Simulation summary

## barium yttrium bismuth oxide Ba₂YBiO₆ in C2/m
r²SCAN results
DOS effective mass md* of the conduction band: 0.54 m_0
effective DOS Nc (T = 300 K): 1e+19 per cm³
energy of the next conduction band above the lowest one: 4.03 eV
hole effective mass: 2.7 m_0
effective hole mass for density of states calculations: 9.6 m_0
VB effective density of states at 300 K: 7.5e+20 per cm³

## radium cadmium niobium oxide Ra₃CdNb₂O₉ in P3̄m1
r²SCAN results
DOS effective mass md* of the conduction band: 2.1 m_0
effective DOS Nc (T = 300 K): 7.7e+19 per cm³
energy of the next conduction band above the lowest one: 0.14 eV
hole effective mass: 2.0 m_0
effective hole mass for density of states calculations: 5.5 m_0
VB effective density of states at 300 K: 3.2e+20 per cm³